| Compound | Space group | Case | Method | Result |
|---|---|---|---|---|
| Ca2AcBiO6 (calcium actinium bismuth oxide) | R3 | - | r2SCAN meta-GGA | cell volume per atom 15.7 Å³ per atom |
| HgBeTe2 | I-42d | F on Te's site | r²SCAN+rVV10 with HSE06 band edges | (-1/+1) thermodynamic transition level above the valence band edge 0.68 eV; (-1/+1) thermodynamic transition level below the conduction band edge 1.23 eV; (-3/-1) thermodynamic transition level above the valence band edge 1.38 eV; (-3/-1) thermodynamic transition level below the conduction band edge 0.53 eV |